* chalcopyrite-type LiPN2: derived from diffusion Monte Carlo on cohesion (with LDA's fixed nodes) and from the RPA on formation and cohesion (on r²SCAN's orbitals) RPA underestimation of the cohesive energy 0.20 eV per atom